DFT results

r2SCAN meta-GGA predicts that Zr<sub>3</sub>Zn<sub>4</sub>Se (I4/mcm) has a computed band-gap energy of 0.00 eV.

r2SCAN + SOC predicts that Ba<sub>3</sub>P<sub>6</sub>O<sub>6</sub>N<sub>8</sub> (P-3) has an E<sub>g</sub> (r2SCAN+SOC) of 5.12 eV.

r2SCAN meta-GGA predicts that Li<sub>3</sub>IrH<sub>6</sub> (P-31m) has a calculated density of 3.54 g/cm3, a signed distance to the hull of all other phases (positive above) of -120 meV/atom and a cohesive energy per atom of 3.12 eV atom⁻¹.

r2SCAN+rVV10 predicts that Cs<sub>2</sub>LiAlSb<sub>2</sub> (Ibam) has an energy above the ground-state hull of 0.0 meV/atom, a cohesive energy per atom of 2.76 eV atom⁻¹, a calculated density of 4.41 g/cm3 and an energy of formation including the spin-orbit interaction of -0.672 eV atom⁻¹.